crystal  symmetry  functional  result
Al5PAs3Sb  Imm2  GGA-PBEsol  cell volume 469.8 Å³; number of formula units Z 2; volume per atom 23.49 Å³
HfZrMo4  F-43m  GGA-PBE  unit-cell volume 437.2 Å³; number of formula units Z 4
Cd3Hg3Be5ZnS12  P31m  r²SCAN  cell volume 483.0 Å³; number of formula units Z 1; volume per atom 20.12 Å³
AgZr3  P-6m2  LDA  unit-cell volume 81.02 Å³; number of formula units Z 1
NaLuBi2O6  R3  r²SCAN  conventional cell volume (hexagonal axes) 439.8 Å³; number of atoms in the cell 30
CsRbPb2F6  Amm2  r²SCAN  cell volume V 437.4 Å³; number of formula units Z 2
TiZn5  Immm  r²SCAN  cell volume 178.3 Å³; number of formula units Z 2
Pt3Cd3Zn2  Pmm2  GGA-PBEsol  unit cell volume 129.2 Å³; number of formula units Z 1
TaNb2CN2  P-6m2  PET-MAD-S 1.6 (machine-learned potential)  unit cell volume 66.60 Å³; number of formula units Z 1; volume per atom 11.10 Å³
Ti3Nb2VGeSi2  Amm2  GGA-PBEsol  conventional cell volume (18 atoms) 275.8 Å³
Zn2SSe  P3m1  LDA  unit cell volume 80.94 Å³; number of formula units Z 1
CaLaNi4Ge4  P4/mmm  r²SCAN  volume of the unit cell 168.9 Å³; number of atoms in the cell 10
SrGeSe2  Pmc2_1  HSE  cell volume 209.8 Å³; number of formula units Z 2
ordered InSe0.75S0.25  R3m  r²SCAN+rVV10  volume of the unit cell (hexagonal axes, 24 atoms) 687.8 Å³; volume per atom 28.66 Å³
Pb4Cd2TeSSe4  C2  MS-PBEl  cell volume (24 atoms) 673.1 Å³
LiCa2La3Co3Cu3  C2  vdW-DF3-opt2  cell volume V (24 atoms) 503.2 Å³